Computed values

When a Ho_Ca center in B₂CaO₆Si (R3̄) is calculated with r2SCAN with HSE06 band edges, the PL FWHM (300 K, hole capture, initial charge 0) is 1.09 eV. We ran r2SCAN+rVV10 on amorphous Y81Al19 oxide (remark: a learned potential made the glass; this method failed its lab check; its conductivities tend to be low) and found that its Allen–Feldman thermal conductivity κAF at T = 100 K is 0.478 W/m-K, its Allen–Feldman thermal conductivity κAF at T = 150 K is 0.655 W/m-K, its Allen–Feldman thermal conductivity κAF at T = 200 K is 0.773 W/m-K, its Allen–Feldman thermal conductivity κAF at T = 250 K is 0.851 W/m-K, its Allen–Feldman thermal conductivity κAF at T = 400 K is 0.966 W/m-K and its Allen–Feldman thermal conductivity κAF at T = 500 K is 1.00 W/m-K.